At the DFT-LDA level, a freestanding sheet of BiSn2Sb3Te8 (Pm, no. 6) (layer count 1) shows a cleavage energy of 0.3 J/m2. According to PBE+D3(BJ), a sheet of In2TeSe (Cm) (1 layer) has a cleavage energy of 0.3 J/m2. According to PET-OMAD-S+D3(BJ) (machine-learned potential), a freestanding sheet of Zn2NCl (R3m, no. 160) (layer count 1) has a cleavage energy of 0.5 J/m2. At the DFT-LDA level, a freestanding sheet of TiHf2S6 (C2/m, no. 12) (layer count 1) shows a cleavage energy of 0.3 J/m2. According to PBE+D3(BJ), a sheet of SiP2 (Pbam) (3 layers) has a cleavage energy of 0.5 J/m2. At the rev-vdW-DF2 level, a sheet of r-BN (R3m) (2 layers) shows a cleavage energy of 0.4 J/m2. According to PET-OMat-S+D3(BJ) (machine-learned potential), a freestanding sheet of SiS2 (P4_2/nmc, no. 137) (4 layers thick) has a cleavage energy of 0.3 J/m2. At the PET-OMat-S+D3(BJ) (machine-learned potential) level, a freestanding sheet of ordered MoS1.5Se0.5 (Cm, no. 8) (layer count 1) shows a cleavage energy of 0.5 J/m2. At the DFT-LDA level, a freestanding sheet of alpha-PtO2 (P-3m1, no. 164) (4 layers thick) shows a cleavage energy of 0.2 J/m2. At the PBE+D3(BJ) level, a freestanding sheet of MoW2S5Se (Cm, no. 8) (2 layers thick) shows a cleavage energy of 0.6 J/m2. According to r2SCAN+D3(BJ), a freestanding sheet of α-ZrNI (Pmmn, no. 59) (2 layers thick) has a cleavage energy of 0.2 J/m2. At the PBE+D3(BJ) level, a sheet of 4Hb-TaSe2 (P63/mmc) (3 layers) (remark: doubtful) shows a cleavage energy of 0.7 J/m2. According to PBE+D3(BJ), a sheet of VNbS4 (Pm) (1 layer) has a cleavage energy of 0.6 J/m2. At the PBE+D3(BJ) level, a freestanding sheet of CuClBr (Cm, no. 8) (3 layers thick) shows a cleavage energy of 0.3 J/m2. At the DFT-LDA level, a freestanding sheet of ZrHf2S6 (C2/m, no. 12) (layer count 1) shows a cleavage energy of 0.3 J/m2. According to MACE-MPA-0+D3(BJ) (machine-learned potential), a freestanding sheet of MoSSe (P6_3mc, no. 186) (2 layers thick) has a cleavage energy of 0.6 J/m2. At the PET-OMat-S+D3(BJ) (machine-learned potential) level, a freestanding sheet of WSSe (P-3m1, no. 164) (3 layers thick) shows a cleavage energy of 0.6 J/m2. According to PBE+D3(BJ), a freestanding sheet of HfSSe (P2_1/m, no. 11) (2 layers thick) has a cleavage energy of 0.4 J/m2. According to PBE+D3(BJ), a sheet of SnPtSe4 (P2/m) (2 layers) has a cleavage energy of 0.5 J/m2. At the r2SCAN+rVV10 level, a freestanding sheet of graphite (C) (P6_3/mmc, no. 194) (4 layers thick) shows a cleavage energy of 0.4 J/m2. At the PET-OMat-S+D3(BJ) (machine-learned potential) level, a sheet of CuCl (P42/ncm) (4 layers) shows a cleavage energy of 0.3 J/m2. At the PBE+D3(BJ) level, a freestanding sheet of MoNbS4 (Cm, no. 8) (3 layers thick) shows a cleavage energy of 0.7 J/m2. At the PBE+D3(BJ) level, a sheet of Janus SnSSe (P3m1) (2 layers) shows a cleavage energy of 0.4 J/m2. At the PBE+D3(BJ) level, a freestanding sheet of 3R-GaSe (3 layers thick) shows a cleavage energy of 0.3 J/m2. According to PET-MAD-S 1.6+D3(BJ) (machine-learned potential), a sheet of SnGeS2Se2 (Pm) (2 layers) has a cleavage energy of 0.4 J/m2. At the PET-MAD-S 1.6+D3(BJ) (machine-learned potential) level, a sheet of InGa2AlS6 (Cm) (1 layer) shows a cleavage energy of 0.5 J/m2. According to PBE+D3(BJ), a sheet of Sb2S3 (Pnma) (1 layer) has a cleavage energy of 0.6 J/m2. According to PBE+D3(BJ), a sheet of SiTe2 (P-3m1) (5 layers) has a cleavage energy of 0.5 J/m2. At the r2SCAN+D3(BJ) level, a freestanding sheet of YCl (R-3m, no. 166) (3 layers thick) shows a cleavage energy of 0.2 J/m2. At the PBE+D3(BJ) level, a freestanding sheet of ordered InSe0.5S0.5 (R3m, no. 160) (3 layers thick) shows a cleavage energy of 0.3 J/m2. According to PBE+D3(BJ), a sheet of NbMoSe4 (Pmmn) (2 layers) has a cleavage energy of 0.6 J/m2. According to PBE+D3(BJ), a sheet of Sn2TeS2Se (Cm) (2 layers) has a cleavage energy of 0.4 J/m2.